Computed values

crystal & symmetry & functional & hole effective mass along the a axis [m_e] & c-axis hole effective mass [m_e] & b-axis hole effective mass [m_e] \\
\hline
Cu$_{3}$VTe$_{2}$Se$_{2}$ & Cmm2 & DFT (r2SCAN) & 0.42 & 0.49 & 0.82 \\